K2Li2SrF7 (C2/m) by DFT-r2SCAN → net moment 1.00 μB/formula unit
Ca8RhBi2 (C2/m) by DFT-r2SCAN → net moment 1.52 μB/formula unit
Cs2LiAs7 (P2_1) by r2SCAN+rVV10 → net moment 0.00 μB/formula unit
BaAg2Al3 (P6/mmm) by DFT-r2SCAN → net moment 0.00 μB/formula unit